DFT results

1. monoclinic Ba₂ZnPN (space group P2₁/m): r²SCAN+rVV10 root-mean-square displacement of Ba along one axis at 298 K 0.101 Å, root-mean-square displacement of Zn along one axis at 298 K 0.098 Å, root-mean-square displacement of P along one axis at 298 K 0.102 Å, root-mean-square displacement of N along one axis at 298 K 0.109 Å
2. monoclinic SrNi(CN)₄·5H₂O (space group C2/m): r²SCAN+rVV10 average vibrational frequency of the strontium atoms 124 1/cm, average vibrational frequency of the nickel atoms 261 1/cm, average vibrational frequency of the carbon atoms 711 1/cm, average vibrational frequency of the oxygen atoms 363 1/cm, average vibrational frequency of the nitrogen atoms 519 1/cm, average vibrational frequency of the hydrogen atoms 1655 1/cm
3. AgPuBr5 (space group C2/c): HSE calculated minimum direct band gap 1.30 eV
4. tetragonal Y₂Pd₃AgSn₄ (space group P4̄m2): r²SCAN average QTAIM charge of Y 1.74 e, average QTAIM charge of Pd -1.04 e, average QTAIM charge of Ag -0.44 e, average QTAIM charge of Sn 0.02 e
5. Ag3Ga2Sn (space group Cmcm): r²SCAN total DOS at the Fermi energy calculated with SOC 0.34 per eV per atom
6. MAX-phase V₂GaC, dilute Co impurity: r²SCAN (remark: it replaces Ga; with a chemical potential of -0.66 eV for the replaced atom) solution energy relative to the elemental solute 0.36 eV
7. amorphous Sb24Te76: r²SCAN with HSE06's shift (remark: a learned potential made the glass) n at 1550 nm 4.906
8. monoclinic Ca₈Ni₂Zn (space group Cm): r²SCAN ρλ along the worst axis 34.6 ×10⁻¹⁶ Ω m²
9. trigonal TaSiC₂ (space group P3m1), under biaxial strain of -0.8% in the (0001) plane: r²SCAN lattice strain perpendicular to the (0001) planes 0.516 %
10. orthorhombic HfGe₂ (space group Cmcm), under uniaxial strain of +1% in the [001] direction: GGA-PBEsol wavenumber of the lowest-lying optical phonon at the Brillouin zone centre (negative if imaginary) 74.31 1/cm
11. LaSc0.25In0.75O3/Ba0.5Sr0.5HfO3 on Ba0.5Sr0.5HfO3(001): a dielectric-dependent hybrid+SOC (remark: this method failed a lab check: barrier for electrons) conduction band step from LaSc₀.₂₅In₀.₇₅O₃ to Ba₀.₅Sr₀.₅HfO₃ 0.104 eV
12. rhombohedral ScCm₇Mo₆O₃₀ (space group R3̄): r²SCAN+U calculated minimum direct band gap 2.33 eV